DFT-PBEsol predicts that a (10-10)-oriented film of Cu2YLiP2 (about 14 Å thick, with Ag for the outermost Cu) has a mean distance to the nearest neighbour of 2.445 Å, a height between the outermost atoms of 13.09 Å and a distance from a replaced site to the nearest atom of the rest of the film of 2.503 Å.
DFT-HSE06 predicts that SrPbGe2O6 (Fm-3m) (+1.5% uniaxial strain along [111], other dimensions held) has a mean distance to the nearest neighbour of 2.075 Å, a shortest distance from O to its first shell of neighbours of 1.918 Å and a longest distance from O to its first shell of neighbours of 1.919 Å.
DFT-r2SCAN predicts that a (10-11) slab of Pd2V2C (R-3m) (9.8 Å film) has a mean distance to the nearest neighbour of 2.244 Å, a distance between the film's outermost nuclei of 8.753 Å and a shortest distance between two atoms of 1.967 Å.
DFT-r2SCAN predicts that CaInN (P4/nmm) (on the lattice of SrInN) has a mean distance to the nearest neighbour of 2.178 Å and a mean distance from the Ca site to its 5 nearest neighbours of 2.674 Å.